Calculations on Zn<sub>2</sub>HgAsI<sub>3</sub> (Pm, no. 6) (+2.4% biaxial strain in the (010) plane) with r2SCAN yield a volume of 36.2 Å3/atom.